DFT results

| Compound | Symmetry | Method | Heat of formation [eV atom⁻¹] | experiment |
|---|---|---|---|---|
| tetragonal In2 Mg1 Se4 | #82 | HSE06+D3 | -0.86 | - |
| monoclinic Ca5 Cl2 O8 | #5 | DFT (r2SCAN) | -2.25 | - |
| BaGa2SnSe6 | P1 | DFT (PBEsol) | -0.82 | - |
| hexagonal Be1 Ca1 Si1 | #187 | DFT (r2SCAN) | -0.37 | - |
| hexagonal O3 S1 Tl3 V1 | #173 | DFT (r2SCAN) | -1.44 | - |
| trigonal Ca6 Na2 O7 | #164 | DFT (r2SCAN) | -2.80 | - |
| Tl5ScO4 | P2/c | r2SCAN+rVV10 | -1.42 | - |
| BeO | F-43m | TPSS | -2.81 | BeO (P63mc): formation enthalpy = -143.1 kcal/mol (298 K) |
| hexagonal Ge1 Ni3 Ta2 | #194 | DFT (r2SCAN) | -0.37 | - |
| cubic Ag1 Au1 Mg2 | #225 | DFT (r2SCAN) | -0.43 | - |
| orthorhombic Fe1 Si2 U1 | #71 | DFT (r2SCAN) | -0.36 | - |
| ScZrPS | P4/mmm | DFT (r2SCAN) | -1.78 | - |
| In2GaN3 | I-4m2 | PET-OMAD-S (machine-learned potential) | -0.17 | - |
| tetragonal Au4 Ba1 Mg2 Si2 | #123 | DFT (PBEsol) | -0.56 | - |
| tetragonal Lu4 Tc1 Te2 | #140 | r2SCAN+rVV10 | -0.88 | - |
| PdCr2O4 | I41/amd | DFT (r2SCAN) | -1.73 | - |
| orthorhombic Ga2 In1 Os1 | #31 | DFT (r2SCAN) | -0.21 | - |
| KGaAl | P4/nmm | DFT (r2SCAN) | -0.10 | - |
| trigonal Ta2 V6 Zr1 | #164 | DFT (PBE) | -0.04 | - |
| rhombohedral Be1 N2 Th1 | #166 | r2SCAN+rVV10 | -1.49 | - |
| rhombohedral Na2 O6 Te1 Ti1 | #148 | r2SCANh | -2.11 | - |
| tetragonal Bi2 O1 Sr4 | #139 | r2SCAN+rVV10 | -1.74 | - |
| tetragonal Ba1 Cs4 I6 | #123 | r2SCAN+rVV10 | -1.83 | - |
| tetragonal Ba1 Mn1 O4 | #141 | DFT (r2SCAN) | -2.15 | Ba1 Mn1 O4 (Pnma): formation enthalpy = -1225.9 kJ/mol (single crystal, 298 K) |
| hexagonal As1 Li2 | #190 | DFT (r2SCAN) | -0.74 | - |
| hexagonal B1 Na1 Pt3 | #191 | DFT (r2SCAN) | -0.51 | - |
| ilmenite-type MgGeO₃ | #148 | DFT (r2SCAN) | -2.34 | MgGeO3 (phase not stated): formation enthalpy = -1208.3 kJ/mol (298 K) |
| rhombohedral As2 K1 Ni4 | #166 | DFT (r2SCAN) | -0.31 | - |
| orthorhombic Bi3 Cs2 F20 La3 | #42 | hybrid DFT (HSE06) | -3.34 | - |
| rhombohedral Ca1 Ge2 Mg1 O6 | #148 | DFT (PBEsol) | -2.32 | - |
| AgCuSn | R3m | DFT (r2SCAN) | 0.23 | - |
| monoclinic Bi1 K1 P2 S6 | #4 | DFT (r2SCAN) | -0.63 | - |